DFT results

Formula & Symmetry & Functional & Result \\
\hline
Ni$_4$Zn & I4/m & DFT-r2SCAN & mean interband ε2 from 800 to 2500 nm 47 \\
RbInTe$_2$ & I4/mcm & DFT-HSE06 & calculated band gap 1.82 eV \\